DFT results

[DFT-r2SCAN] cubic Tb4Rh7Sb6 [Im-3m, #229]: interband ε2 (3 eV) = 12, interband ε2 (5 eV) = 9.4
[DFT-r2SCAN] tetragonal Ba2MgZn4Sn3 [P-4m2, #115]: states at the Fermi level = 0.33 per eV per atom
[DFT-r2SCAN] hexagonal HoHg2 [P6/mmm, #191] (remark: metallic, and in good metals electrons carry most of the heat): bulk over shear modulus = 2.26, longitudinal sound speed = 3.01 km/s, transverse sound speed = 1.59 km/s, mean sound speed = 1.78 km/s, Debye temperature = 185 K, minimum lattice thermal conductivity = 0.42 W/(m K)
[r2SCAN with HSE06 band edges] SrMgF4 [Cmc21], interstitial F: unpaired electrons (charge +1) = 0.00, unpaired electrons (charge 0) = 1, unpaired electrons (charge -1) = 0.00
[DFT-r2SCAN] Pt5AgP [P4/mmm]: permittivity at 633 nm (ε1) = -11, permittivity at 633 nm (ε2) = 25
[DFT-HSE06] triclinic C17H8Br2F4O2 [P-1, #2]: theoretical band gap = 2.48 eV
[r2SCAN+rVV10] monoclinic Ag2HgGeTe2S2 [C2, #5]: distance to the next valence band = 0.01 eV
[PET-OMat-S (machine-learned potential)] orthorhombic MoFe2Ge [Ama2, #40]: bulk modulus = 151 GPa
[r2SCAN+rVV10] monoclinic Rb3Ce2ThSe6 [C2/m, #12]: states at the Fermi level = 0.69 per eV per atom
[DFT-r2SCAN] orthorhombic ScCoAl3 [Pnma, #62]: permittivity at 633 nm (ε1) = 5.1, permittivity at 633 nm (ε2) = 14
[r2SCAN with HSE06 band edges] barium tetragermanate-type BaSi4O9 [P321, #150], C substituting for O, site 6g at 0.26 0.74 0.68: transition level above valence band (+2/+1) = 2.25 eV, transition level below conduction band (+2/+1) = 4.20 eV, transition level above valence band (-1/-2) = 4.76 eV, transition level below conduction band (-1/-2) = 1.69 eV
[DFT-r2SCAN] tetragonal Ni2CoGe [I4/mmm, #139]: width of hyperbolic range = 0.00 eV, mean interband ε2 from 800 to 2500 nm = 54
[DFT-r2SCAN] ScP–3C-SiC(110) interface: interface energy = 2.64 J/m²
[DFT-r2SCAN] cubic YMgAgAu [F-43m, #216]: interband ε2 (3 eV) = 8.0, interband ε2 (5 eV) = 7.2
[DFT-r2SCAN] monoclinic WRh2Pt2 [C2/m, #12]: energy of formation = -0.22 eV/atom
[DFT-HSE06] tetragonal lithium nickel vanadate [P4122, #91]: theoretical least direct gap = 3.99 eV
[DFT-r2SCAN] rhombohedral Sc2SiTe [R-3m, #166]: shear modulus = 44 GPa, Young's modulus = 110 GPa
[DFT-r2SCAN] (10-10)-oriented hexagonal Zr3Fe3GaGe2 surface [P-62m, #189], top layer Zr, then Ge: work function = 3.69 eV
[DFT-HSE06] tetragonal MnCoFe2Al8 [P4/mmm, #123], 2 + 2 superlattice (remark: doubtful): volume = 12.7 Å³/atom
[WC] orthorhombic Sc3HfCo4 [Pmmm, #47], neutral antisite Sc on the Hf sublattice, 32-atom cell, from the pure elements (remark: doubtful: it includes the strain energy of another functional's geometry): defect formation energy = 0.25 eV
[r2SCAN with HSE06 band edges] rhombohedral bismuth scandate [R3c, #161], F substituting for O, in the growth that favours it most: formation energy with Fermi level in mid gap = 0.09 eV
[r2SCAN with HSE06 band edges] zircon-type scandium arsenate, Cl substituting for O, in the growth that favours it most: formation energy with Fermi level in mid gap = 2.70 eV
[r2SCAN+rVV10 shifted to the HSE06 gap] monoclinic Cs2Be2S3 [C2/c, #15]: onset of direct absorption at 1 per μm = 4.61 eV, theoretical onset above band gap = 0.21 eV, onset of direct absorption at 10 per μm = 4.91 eV, direct absorption at 589 nm = 0.00 per μm, efficiency of an ideal solar cell 0.5 μm thick by direct absorption = 0.0 %
[DFT-r2SCAN] trigonal TaMoGaC [P-3m1, #164]: states at Fermi level with spin-orbit coupling = 0.43 per eV per atom
[r2SCAN+rVV10] non-crystalline Zn0.74In0.26O1.13 (remark: a learned potential made the glass): harmonic heat capacity (100 K) = 0.214 J/(g K), harmonic heat capacity (150 K) = 0.302 J/(g K), harmonic heat capacity (200 K) = 0.367 J/(g K), harmonic heat capacity (250 K) = 0.414 J/(g K), harmonic heat capacity (300 K) = 0.446 J/(g K), harmonic heat capacity (400 K) = 0.486 J/(g K)
[DFT-r2SCAN] CrPd2Cu [P4/mmm], (111) surface: work function = 4.70 eV
[DFT-r2SCAN] tetragonal Ti4RhIr [P4/mmm, #123]: resistivity times mean free path along worst axis = 24.4 ×10⁻¹⁶ Ω m²
[DFT-PBEsol] tetragonal Co4Be3B [P4/mmm, #123]: density = 6.98 g/cm³, energy above competing phases = 28 meV/atom, states at Fermi level = 0.68 per eV per atom
[DFT-r2SCAN] monoclinic SnPb3Cl8 [Cm, #8]: energy of formation = -1.32 eV/atom
[DFT-r2SCAN] hexagonal RbNa6Hg4 [P-6m2, #187]: states at the Fermi level per eV per atom of its element (Hg 5d) = 0.005
[DFT-r2SCAN] Cr3Se8 [R-3]: energy of formation = -0.54 eV/atom
[r2SCAN with HSE06 band edges] Zr3Si2 on c-BN(001) (remark: this method failed its lab check): electron barrier = 3.01 eV, hole barrier = 2.77 eV